DFT results

Formula & Space group & Theory & Average distance from the Te site to the atoms in its nearest-neighbour shell [Å] \\
\hline
CHN$_{5}$Te$_{3}$ & Cc, No. 9 & rVV10 & 2.222 \\